Q: What does SevenNet-l3i5 (machine-learned potential) give for Ca2TiVO6 in P4/mmm, #123?
A: The cell volume V (10 atoms) is 115.8 Å³ and the volume per atom is 11.58 Å³.

Q: What does r2SCAN+rVV10 give for Zn4AtI7 in Cm, #8?
A: The unit cell volume (24 atoms) is 772.1 Å³.